First-principles data

When Sn₄CaSr₃O₁₂ [Pm] is calculated with r2SCAN meta-GGA, the electron effective mass for density of states calculations is 0.38 m₀, the Nc at 300 K is 5.9e+18 per cm³, the ΔE to next CB is 2.70 eV, the hole eff. mass is 2.6 m₀, the valence band DOS mass is 3.5 m₀ and the effective density of states in the valence band at 300 K is 1.6e+20 per cm³. We ran r2SCAN+U on beta-VSr₂O₄ and found that its electron effective mass for density of states calculations is 7.5 m₀, its Nc at 300 K is 5.2e+20 per cm³, its energy offset of the next same-spin conduction band is 0.00 eV, its valence band DOS mass is 21 m₀, its effective density of states in the valence band at 300 K is 2.5e+21 per cm³ and its ΔE to next VB (same spin) is 0.00 eV.